Sn3AgAu3 (R-3, no. 148) was studied in r²SCAN, where its volume of the conventional unit cell (hexagonal axes, Z = 6) equals 991.3 Å³.
Within GGA-PBEsol, GaIrFeTi (F-43m, no. 216) is found to have a volume of the conventional unit cell of 208.3 Å³ and a number of atoms in the cell of 16.
Within SCAN, Co2ScSi2 (I4/mmm) is found to have a volume of the conventional unit cell (10 atoms) of 132.5 Å³ and a volume per atom of 13.25 Å³.
Cd4As2Br3 (Pa-3, no. 205) was studied in r²SCAN, where its volume of the conventional unit cell equals 2069 Å³ and its number of atoms in the cell equals 72.
Within TPSS, Mo2NbHf (P4/mmm, no. 123) is found to have a volume of the conventional unit cell of 69.45 Å³ and a number of atoms in the cell of 4.
W2TaS6 (Cm, no. 8) was studied in rev-vdW-DF2, where its volume of the conventional unit cell (Z = 2) equals 328.2 Å³ and its volume per atom equals 18.23 Å³.
TaLuCa2O6 (P4/mmm, no. 123) was studied in SevenNet-0 (machine-learned potential), where its volume of the conventional unit cell equals 139.8 Å³, its number of atoms in the cell equals 10 and its volume per atom equals 13.98 Å³.
Ca2SSe (R-3m, no. 166) was studied in r²SCAN, where its volume of the conventional unit cell (hexagonal axes) equals 296.2 Å³ and its number of formula units Z equals 3.
Within r²SCAN, Li2O (P-62m, no. 189) is found to have a volume of the conventional unit cell of 67.23 Å³ and a number of formula units Z of 3.
HgLuOS (Cmme, no. 67) was studied in r2SCAN+D3(BJ), where its volume of the conventional unit cell (16 atoms) equals 295.9 Å³.
C7H5N3S2 (P1, no. 1) was studied in r²SCAN, where its volume of the conventional unit cell (Z = 1) equals 259.2 Å³.
Within r2SCAN+SOC, Pt3B2 (R-3c, no. 167) is found to have a volume of the conventional unit cell (hexagonal axes) of 367.6 Å³ and a number of atoms in the cell of 30.
ZrIrSi (Pnma) was studied in r²SCAN, where its volume of the conventional unit cell equals 192.5 Å³ and its number of atoms in the cell equals 12.
V4TaSi (Cmmm, no. 65) was studied in PET-OMat-S (machine-learned potential), where its volume of the conventional unit cell (Z = 2) equals 170.1 Å³ and its volume per atom equals 14.17 Å³.
Within r²SCAN, V2KO5 (Cc, no. 9) is found to have a volume of the conventional unit cell (Z = 4) of 504.6 Å³.
SnNaTe2 (I4/mcm, no. 140) was studied in r²SCAN, where its volume of the conventional unit cell equals 510.6 Å³, its number of atoms in the cell equals 16 and its volume per atom equals 31.91 Å³.
Within optB86b-vdW, InAsTe3 (P21/m, no. 11) is found to have a volume of the conventional unit cell of 298.4 Å³, a number of formula units Z of 2 and a volume per atom of 29.84 Å³.
Within PET-OMat-S (machine-learned potential), Pb3SnSe4 (P4/mmm) is found to have a volume of the conventional unit cell (Z = 1) of 236.0 Å³.
Within PET-MAD-S 1.6 (machine-learned potential), Ba2BiVN4 (P4mm) is found to have a volume of the conventional unit cell of 142.0 Å³, a number of atoms in the cell of 8 and a volume per atom of 17.75 Å³.
2H-WSe2 (P63/mmc) was studied in r2SCAN+D3(BJ), where its volume of the conventional unit cell (6 atoms) equals 123.2 Å³.
Ag3Au3Zn10 (P-62m) was studied in r²SCAN, where its volume of the conventional unit cell (16 atoms) equals 256.2 Å³.
Within PET-OMat-S (machine-learned potential), AgCuSr (P-6m2, no. 187) is found to have a volume of the conventional unit cell (3 atoms) of 74.25 Å³ and a volume per atom of 24.75 Å³.
Ni7Au (Fm-3m) was studied in r²SCAN, where its volume of the conventional unit cell (32 atoms) equals 367.0 Å³.
Within GGA-PBEsol, La3TlC (Pm-3m) is found to have a volume of the conventional unit cell (Z = 1) of 137.5 Å³.